Simulation summary

MgTiAu2 [Fm-3m] by r²SCAN => energy above hull 42 meV/atom, cohesive energy 3.81 eV/atom, states at Fermi level 0.62 per eV per atom, unenhanced Sommerfeld coefficient 5.88 mJ/(mol K²), density 11.3 g/cm³, formation energy with spin-orbit coupling -0.530 eV/atom
Ba2NiOsO6 [P-3m1] by r2SCAN+U => energy above hull 0.0 meV/atom, states at Fermi level 0.53 per eV per atom, unenhanced Sommerfeld coefficient 12.6 mJ/(mol K²), density 7.67 g/cm³, formation energy with spin-orbit coupling -2.154 eV/atom
Ga6InSn [Amm2, no. 38] by r²SCAN => energy above hull 132 meV/atom, cohesive energy 2.70 eV/atom, states at Fermi level 0.39 per eV per atom, unenhanced Sommerfeld coefficient 7.36 mJ/(mol K²), density 6.55 g/cm³, formation energy with spin-orbit coupling 0.133 eV/atom
Bi2Rh2Sr [P21/m, no. 11] by r²SCAN => energy above hull 11 meV/atom, cohesive energy 3.92 eV/atom, states at Fermi level 0.58 per eV per atom, unenhanced Sommerfeld coefficient 6.85 mJ/(mol K²), density 9.77 g/cm³, formation energy with spin-orbit coupling -0.423 eV/atom
GeRu6Ta5 [Immm, no. 71] by r²SCAN => energy above hull 24 meV/atom, cohesive energy 7.20 eV/atom, states at Fermi level 0.78 per eV per atom, unenhanced Sommerfeld coefficient 22.1 mJ/(mol K²), density 14.3 g/cm³, formation energy with spin-orbit coupling -0.419 eV/atom
Ga2Ir4ScZn [P4/mmm, no. 123] by r²SCAN => energy above hull 0.0 meV/atom, cohesive energy 5.61 eV/atom, states at Fermi level 0.16 per eV per atom, unenhanced Sommerfeld coefficient 3.04 mJ/(mol K²), density 14.8 g/cm³, formation energy with spin-orbit coupling -0.624 eV/atom
O6TaYb3 [C2/m, no. 12] by r²SCAN => energy above hull 78 meV/atom, cohesive energy 6.49 eV/atom, states at Fermi level 1.23 per eV per atom, unenhanced Sommerfeld coefficient 28.9 mJ/(mol K²), density 9.98 g/cm³, formation energy with spin-orbit coupling -3.389 eV/atom
Rh2ScY [P4/mmm, no. 123] by r²SCAN => energy above hull 27 meV/atom, cohesive energy 5.70 eV/atom, states at Fermi level 0.34 per eV per atom, unenhanced Sommerfeld coefficient 3.20 mJ/(mol K²), density 7.74 g/cm³
MnIr3Al2 [P-3m1] by r²SCAN => energy above hull 0.0 meV/atom, cohesive energy 6.16 eV/atom, states at Fermi level 0.23 per eV per atom, unenhanced Sommerfeld coefficient 3.30 mJ/(mol K²), density 13.93 g/cm³, formation energy with spin-orbit coupling -0.840 eV/atom
Mg2Ag3Ga2 [C2/m] by r²SCAN => energy above hull 37 meV/atom, cohesive energy 2.63 eV/atom, states at Fermi level 0.24 per eV per atom, unenhanced Sommerfeld coefficient 3.92 mJ/(mol K²), density 6.52 g/cm³
Co9Cr2Ti [R3m, no. 160] by r²SCAN => energy above hull 123 meV/atom, cohesive energy 4.46 eV/atom, states at Fermi level 0.78 per eV per atom, unenhanced Sommerfeld coefficient 22.2 mJ/(mol K²), density 8.44 g/cm³
CaGa3Pd4Sr2 [P-4m2, no. 115] by r²SCAN => energy above hull 50 meV/atom, cohesive energy 3.78 eV/atom, states at Fermi level 0.53 per eV per atom, unenhanced Sommerfeld coefficient 12.6 mJ/(mol K²), density 6.57 g/cm³
Br3Cl4Pu3 [I-43d, no. 220] by r2SCAN+U => energy above hull 0.0 meV/atom, states at Fermi level 1.21 per eV per atom, unenhanced Sommerfeld coefficient 28.6 mJ/(mol K²), density 6.56 g/cm³, states at Fermi level with spin-orbit coupling 1.28 per eV per atom
Al2LaNi2 [Fddd, no. 70] by r²SCAN => energy above hull 76 meV/atom, cohesive energy 4.60 eV/atom, states at Fermi level 0.63 per eV per atom, unenhanced Sommerfeld coefficient 7.45 mJ/(mol K²), density 5.73 g/cm³
Al8Ni3Y3 [C2/m, no. 12] by r²SCAN => energy above hull 96 meV/atom, cohesive energy 4.48 eV/atom, states at Fermi level 0.40 per eV per atom, unenhanced Sommerfeld coefficient 13.3 mJ/(mol K²), density 4.53 g/cm³
B6Ca2Ni3 [Cmmm, no. 65] by r²SCAN => energy above hull 81 meV/atom, cohesive energy 5.38 eV/atom, states at Fermi level 0.26 per eV per atom, unenhanced Sommerfeld coefficient 6.8 mJ/(mol K²), density 4.63 g/cm³